DFT results

When MgSrSb2 (P4/nmm, tetragonal) is calculated with r²SCAN+rVV10, the D(EF) is 0.18 per eV per atom.
When Ni6CrV (Pmm2, orthorhombic) is calculated with r2SCAN meta-GGA, the D(EF) is 0.87 per eV per atom.
We ran r2SCAN meta-GGA on ZrPt2Si (Cmcm, orthorhombic) and found that its D(EF) is 0.37 per eV per atom.
When Ga4HfSc (Immm, orthorhombic) is calculated with r2SCAN meta-GGA, the D(EF) is 0.27 per eV per atom.